With r2SCAN+rVV10, we obtain for CsPdTe in C2/m a unit cell volume (Z = 4) of 420.5 Å³.